When AgHg2BSe2S2 (space group Pmn21, orthorhombic) is calculated with PBEsol+D3(BJ) (remark: doubtful: it includes the strain energy of another functional's geometry), the energy of mixing ΔE_mix (reference states: AgHg2BS4 and AgHg2BSe4, both in space group Pmn21) is -9.974 meV/atom.